Calculated properties

formula; symmetry; case; method; remark; result
Pb2(SO4)F2; C2/c; La on Pb's site; r2SCAN with HSE06 band edges; further charges may be stable; "unpaired electron count at charge +1 0.00; unpaired electron count at charge 0 1"
C7H17EuO11; P-1; -; r2SCAN+rVV10; -; formation energy per atom -1.00 eV per atom
AuGe; P63/mmc; -; r2SCAN meta-GGA; -; "modulus of rigidity (G) 20 GPa; Young's modulus (Y) 55 GPa"
Cu6GaAl; Pmm2; -; r2SCAN meta-GGA; -; "unscreened Drude ħω_p 8.14 eV; minimum Drude plasma frequency over polarization directions 7.40 eV; quasi-static Q_LSPR (−ε1/ε2) at 633 nm 2.8; total solar absorptance of an opaque surface 22 %; light transmittance τv of a 10 nm layer 52 %; ⟨ε2^inter⟩ (800–2500 nm) 22"
K3TlCl6; P21/c; -; r2SCAN+rVV10; -; "hull distance 16 meV per atom; energy of cohesion 3.09 eV per atom; crystal density 3.01 g/cc; E_form (SOC) -1.780 eV per atom"
RbCdGeAs2; P-1; (110) surface, 12.5 Å film; DFT (PBEsol); -; E_vac − E_VBM 3.77 eV
Ti2SiN; R-3m; -; PET-OMAD-S (machine-learned potential); -; "Voigt–Reuss–Hill shear modulus 66.56 GPa; E_VRH 177.8 GPa; C11 279.8 GPa; C12 118.1 GPa; C13 123.0 GPa; C33 345.9 GPa"
Ta2NbS6; C2/m; -; r2SCAN+rVV10; -; "modulus of rigidity (G) 26.2 GPa; Young's modulus (Y) 66.1 GPa; Poisson's ratio ν 0.26; crystal density 5.96 g/cc; bulk modulus −V(∂P/∂V) 37.3 GPa; elastic anisotropy (universal index) 9.0"
IrO2(110)/WSSe monolayer (S side down) contact; -; -; r2SCAN+rVV10 with HSE06 band edges; this method failed a lab check: a barrier's change between two contacts, against spectra; "electron injection barrier 1.257 eV; hole injection barrier 0.673 eV"
AuGaS2; Cc; point defect N_S, site 4a at 0.26 0.17 0.77; r2SCAN with HSE06 band edges; further charges may be stable; "zero-phonon line (ZPL) for electron capture at q = 0 1.72 eV; lattice relaxation energy for electron capture by the 0 charge state 0.33 eV; mean phonon energy of the q → q − 1 electron-capture transition with q = 0 41 meV; lower bound on the HR factor for electron capture at charge 0 8.0; classical electron capture barrier ΔEb (initial charge 0) 1.47 eV; emission maximum assuming radiative electron capture by a center of charge 0 1.39 eV"
Ca3Ag2Al7; R-3m; -; r2SCAN meta-GGA; -; "plasma frequency ωp 4.8 eV; Fermi-surface rms of the electron group velocity 0.69 ×10⁶ m/s; D(EF) including both spins 0.37 per eV per atom; electron-phonon coupling parameter λep 0.34; λtr 0.35; λtr-weighted median phonon energy 24 meV"
CsMg2Zn2P3; P-4m2; -; r2SCAN meta-GGA; -; "electric field gradient Vzz at Cs -3.54 ×10²¹ V/m²; (Vxx − Vyy)/Vzz at the Cs site 0.00; Cs quadrupolar coupling magnitude 0.294 MHz; highest Cs NQR frequency 0.063 MHz; electric field gradient Vzz at Mg -1.48 ×10²¹ V/m²; (Vxx − Vyy)/Vzz at the Mg site 0.46"
ScZn2; Imma; -; r2SCAN meta-GGA; -; "unscreened plasma frequency 4.61 eV; root-mean-square Fermi velocity 5.33 ×10⁵ m/s; ρλ 12.9 ×10⁻¹⁶ Ω m²; ħω_p,min 4.03 eV; ħω_p (max) 4.97 eV; ρλ product along the best axis 11.0 ×10⁻¹⁶ Ω m²"
Pd4Ag3; Immm; -; r2SCAN meta-GGA; -; formation energy per atom -0.05 eV per atom
SrCa2CuF8; P-1; -; r2SCAN meta-GGA; without LO-TO splitting; highest phonon wavenumber at q = 0 (without LO–TO splitting) 512 cm-1
La5YSn3; P63/mcm; -; r2SCAN meta-GGA; -; "unscreened plasma frequency 2.44 eV; root-mean-square Fermi velocity 3.26 ×10⁵ m/s; ρλ 29.1 ×10⁻¹⁶ Ω m²; ħω_p,min 1.67 eV; ħω_p (max) 3.51 eV; ρλ product along the best axis 15.0 ×10⁻¹⁶ Ω m²"
hexagonal Sb2Te; -; -; r2SCAN + spin-orbit coupling; The undoped crystal's own electrons and holes change the coefficient by 10 μV/K or more up to 10¹⁹ per cm³ at 300 K, up to 10²⁰ at 600 K and up to 10²⁰ at 900 K, and the second set's often at heavier doping and lower temperature too. Those values, of which some even have their sign reversed, hang on the gap, and on giving electrons and holes the same relaxation time. r2SCAN usually makes a gap too narrow; "ni at 300 K 5.3e+18 cm⁻³; ni at 600 K 3.1e+19 cm⁻³; ni at 900 K 8.4e+19 cm⁻³"
CaYAuIn; P4mm; -; r2SCAN meta-GGA; -; "modulus of rigidity (G) 29.0 GPa; Young's modulus (Y) 74.1 GPa; Poisson's ratio ν 0.28; crystal density 7.18 g/cc; bulk modulus −V(∂P/∂V) 55.9 GPa; elastic anisotropy (universal index) 0.55"
Cu2S; P43212; -; derived from AMSET without the carriers' screening of phonons (r2SCAN's bands fitted to HSE06's, with spin-orbit coupling), and from the phonons' Boltzmann equation (r2SCAN); -; maximum p-type thermoelectric figure of merit at 600 K (κL scaled from 300 K) 1.893
CaMgGe2O6; C2/c; Ge vacancy; r2SCAN with HSE06 band edges; -; "unpaired electron count at charge +2 0.00; unpaired electron count at charge +1 1; unpaired electron count at charge 0 2; unpaired electron count at charge -1 1; unpaired electron count at charge -2 0.00; unpaired electron count at charge -3 1"
HgZrF5; P21/c; -; r2SCAN meta-GGA; -; "Hg 5d orbital occupancy per atom 9.9; VBM-referenced center of mass of the occupied Hg 5d partial DOS -4.46 eV; Zr 4d orbital occupancy per atom 1.4; VBM-referenced center of mass of the occupied Zr 4d partial DOS -4.65 eV; F 2p orbital occupancy per atom 5.6; VBM-referenced center of mass of the occupied F 2p partial DOS -3.32 eV"
ZrWO5; Pbcm; -; r2SCAN+rVV10; -; theoretical band gap Eg 2.16 eV
Ho3CrB7; Cmcm; -; r2SCAN meta-GGA; -; "unscreened plasma frequency 1.99 eV; root-mean-square Fermi velocity 3.26 ×10⁵ m/s; ρλ 43.5 ×10⁻¹⁶ Ω m²; ħω_p,min 0.79 eV; ħω_p (max) 3.10 eV; ρλ product along the best axis 19.3 ×10⁻¹⁶ Ω m²"
CsLi2Cl3; Pbcn; -; r2SCAN+rVV10; -; energy offset between the first and second valence bands 0.00 eV